| formula | space group | theory | remark | result |
|---|---|---|---|---|
| Ge2As2Se5 | P-3m1, No. 164 | r2SCAN+SOC | The undoped crystal's own electrons and holes change the coefficient by 10 μV/K or more up to 10¹⁹ per cm³ at 600 K and up to 10¹⁹ at 900 K, and the second set's often at heavier doping and lower temperature too. Those values hang on the gap, and on giving electrons and holes the same relaxation time. r2SCAN usually makes a gap too narrow. HSE06 gives these bands a gap of 0.70 eV | intrinsic Seebeck coefficient at 300 K -80 μV K⁻¹ |
| AgCdAlTe3 | Cm, No. 8 | r2SCAN+SOC | The undoped crystal's own electrons and holes change the coefficient by 10 μV/K or more up to 10¹⁸ per cm³ at 900 K, and the second set's often at heavier doping and lower temperature too. Those values hang on the gap, and on giving electrons and holes the same relaxation time. r2SCAN usually makes a gap too narrow. HSE06 gives these bands a gap of 1.22 eV | S (undoped, highest-σ direction, 600 K) -162 μV K⁻¹; S (undoped, highest-σ direction, 900 K) -144 μV K⁻¹; intrinsic S at T = 600 K along the principal axis with the second-largest σ -520 μV K⁻¹; intrinsic S at T = 900 K along the principal axis with the second-largest σ -322 μV K⁻¹; intrinsic Seebeck coefficient along the least conductive principal axis at 600 K -795 μV K⁻¹; intrinsic Seebeck coefficient along the least conductive principal axis at 900 K -558 μV K⁻¹ |
| Ga4GeSb2Te | I-42m, No. 121 | HSE06+SOC | - | intrinsic Seebeck coefficient along the a axis at 600 K -303 μV K⁻¹; intrinsic Seebeck coefficient along the a axis at 900 K -227 μV K⁻¹; intrinsic Seebeck coefficient along the c axis at 600 K -251 μV K⁻¹; intrinsic Seebeck coefficient along the c axis at 900 K -170 μV K⁻¹ |
| HfZr2Ni3PdAs4 | Pm, No. 6 | HSE06+SOC | - | intrinsic Seebeck coefficient along the least conductive principal axis at 300 K -3 μV K⁻¹; intrinsic Seebeck coefficient along the least conductive principal axis at 600 K -12 μV K⁻¹; intrinsic Seebeck coefficient along the least conductive principal axis at 900 K -26 μV K⁻¹ |
| InBi | P4/nmm, No. 129 | r2SCAN+SOC | The undoped crystal's own electrons and holes change the coefficient by 10 μV/K or more up to 10²⁰ per cm³ at 300 K, up to 10²¹ at 600 K and up to 10²¹ at 900 K, and the second set's often at heavier doping and lower temperature too. Those values hang on the overlap, and on giving electrons and holes the same relaxation time. r2SCAN can close a real gap. HSE06 gives these bands no gap | intrinsic Seebeck coefficient along the a axis at 300 K 34 μV K⁻¹; intrinsic Seebeck coefficient along the a axis at 600 K 39 μV K⁻¹; intrinsic Seebeck coefficient along the a axis at 900 K 35 μV K⁻¹; intrinsic Seebeck coefficient along the c axis at 300 K 34 μV K⁻¹; intrinsic Seebeck coefficient along the c axis at 600 K 45 μV K⁻¹; intrinsic Seebeck coefficient along the c axis at 900 K 46 μV K⁻¹ |
| HfS2 | R-3m, No. 166 | HSE06+SOC | - | intrinsic Seebeck coefficient at 900 K -214 μV K⁻¹ |
| ordered In0.5Ga0.5As | I-42d, No. 122 | HSE06+SOC | - | intrinsic Seebeck coefficient along the a axis at 600 K -517 μV K⁻¹; intrinsic Seebeck coefficient along the a axis at 900 K -332 μV K⁻¹; intrinsic Seebeck coefficient along the c axis at 600 K -512 μV K⁻¹; intrinsic Seebeck coefficient along the c axis at 900 K -329 μV K⁻¹ |
| MgTiN2 | R-3m, No. 166 | HSE06+SOC | - | intrinsic Seebeck coefficient at 600 K -91 μV K⁻¹; intrinsic Seebeck coefficient at 900 K -87 μV K⁻¹ |
| Ba2CaSnS4 | P2/m, No. 10 | r2SCAN+SOC | - | intrinsic Seebeck coefficient at 900 K -412 μV K⁻¹ |
| AgAl3As2Te2 | P-4m2 | HSE06+SOC | - | intrinsic Seebeck coefficient at 900 K -192 μV K⁻¹ |
| DyRh3Si2 | P6/mmm, No. 191 | r2SCAN+SOC | The undoped crystal's own electrons and holes change the coefficient by 10 μV/K or more up to 10²¹ per cm³ at 300 K, up to 10²¹ at 600 K and up to 10²¹ at 900 K, and the second set's often at heavier doping and lower temperature too. Those values, of which some even have their sign reversed, hang on the overlap, and on giving electrons and holes the same relaxation time | intrinsic Seebeck coefficient along the a axis at 300 K -5 μV K⁻¹; intrinsic Seebeck coefficient along the a axis at 600 K -11 μV K⁻¹; intrinsic Seebeck coefficient along the a axis at 900 K -18 μV K⁻¹; intrinsic Seebeck coefficient along the c axis at 300 K -2 μV K⁻¹; intrinsic Seebeck coefficient along the c axis at 600 K -3 μV K⁻¹; intrinsic Seebeck coefficient along the c axis at 900 K -3 μV K⁻¹ |
| Cu3PO4 | I-42m | r2SCAN+SOC | The undoped crystal's own electrons and holes change the coefficient by 10 μV/K or more up to 10²¹ per cm³ at 300 K, up to 10²¹ at 600 K and up to 10²¹ at 900 K, and the second set's often at heavier doping and lower temperature too. Those values, of which some even have their sign reversed, hang on the overlap, and on giving electrons and holes the same relaxation time. r2SCAN can close a real gap. HSE06 gives these bands a gap of 1.26 eV | intrinsic Seebeck coefficient along the a axis at 300 K 9 μV K⁻¹; intrinsic Seebeck coefficient along the a axis at 600 K -18 μV K⁻¹; intrinsic Seebeck coefficient along the a axis at 900 K -41 μV K⁻¹; intrinsic Seebeck coefficient along the c axis at 300 K -22 μV K⁻¹; intrinsic Seebeck coefficient along the c axis at 600 K -53 μV K⁻¹; intrinsic Seebeck coefficient along the c axis at 900 K -68 μV K⁻¹ |